Formula & Space group & Case & Functional & Remark & Result \\
\hline
Ca2SnS3 & P-3m1 & - & PBEsol & - & lattice constant a 4.012 Å; lattice constant c 9.953 Å; density 3.531 g/cm³; mean distance to the nearest neighbour 2.836 Å \\
Sr2CrSbO6 & P21/c & - & r2SCAN+U & - & electron mass (at 7° from the normal to the ab plane) 0.69 m_e; electron mass (along b) 0.76 m_e; electron mass (at 7° from a) 0.77 m_e \\
Hf$_{5}$Ti$_{2}$C$_{3}$N$_{4}$ & R3m, rhombohedral & zirconium substituting for hafnium (Zr$_{Hf}$) (site 5 of 5), 6.67% Zr & optB88-vdW & - & density of states within about 0.4 eV of the Fermi level 0.260 states/eV per atom \\
GeSi$_{2}$O$_{6}$ & C2/c, monoclinic & oxygen monovacancy (V$_{O}$), site 8f at 0.11 0.12 0.55 & r2SCAN with HSE06 band edges & further charges may be stable & transition level above valence band (+2/0) 2.30 eV; transition level below conduction band (+2/0) 4.33 eV \\
C3H7N3O4S & P21/c & - & r2SCAN+rVV10 & - & energy above hull 248 meV/atom; cohesive energy 4.28 eV/atom; density 1.85 g/cm³ \\
Sc$_{5}$IrAl$_{4}$ & P4/mmm, tetragonal & - & r²SCAN & - & colour CIELAB (L*) 81; colour CIELAB (a*) -1; colour CIELAB (b*) 5; colour CIELAB (C*) 5 \\
LiMgPdSn & F$\bar{4}$3m, cubic & - & PET-OMAD-S (machine-learned potential) & - & formation energy -0.6 eV per atom \\
Rb2Li2SiO4 & P-1 & Mg on Li's site, site 2i at 0.43 0.19 0.44, in the growth that favours it most & r2SCAN with HSE06 band edges & further charges may be stable & formation energy with Fermi level in mid gap 0.15 eV \\
CaAs & P$\bar{6}$2m, hexagonal & - & PBEsol & - & elastic constant C33 97.13 GPa; elastic constant C44 32.45 GPa; Poisson's ratio (Hill average) 0.249; longitudinal speed of sound in a polycrystal 4.931 km/s; transverse speed of sound in a polycrystal 2.850 km/s; elastic Debye temperature 319.4 K \\
Ta$_{4}$FeP & P4/mcc, tetragonal & - & r²SCAN & - & computed band gap 0.0 eV \\
Y$_{2}$Hf$_{3}$TiIr$_{4}$ & C222, orthorhombic & - & PET-OMat-S (machine-learned potential) & - & bulk modulus 136 GPa \\
Mg$_{4}$HgSiB$_{4}$ & P$\bar{6}$m2, hexagonal & - & r²SCAN & - & magnetic moment 0.0 μB per atom \\
CaLaY14 & Amm2 & - & r²SCAN & - & mean Bader basin volume (Ca) 18.2 Å³; mean Bader basin volume (La) 41.3 Å³; mean Bader basin volume (Y) 34.4 Å³ \\
CsSbS$_{2}$ & P2$_{1}$/c, monoclinic & - & HSE06 with spin-orbit coupling & - & excess of the least direct gap over the band gap by HSE06 with spin-orbit coupling 0.17 eV; narrowing of HSE06's band gap by spin-orbit coupling 0.02 eV \\
Ca8ScIn15O32 & R-3m & - & r2SCANh & - & magnetic moment 0.0 μB per atom \\
NiBi$_{3}$ & Im$\bar{3}$, cubic & - & r2SCAN+rVV10 & - & unscreened plasma energy of free electrons 3.85 eV; lowest plasmon 14.98 eV; plasmonic quality −ε1/ε2 at 633 nm 0.32; sunlight absorbed by an opaque piece 34 %; daylight through a 10 nm film 20 %; mean interband ε2 from 800 to 2500 nm 54 \\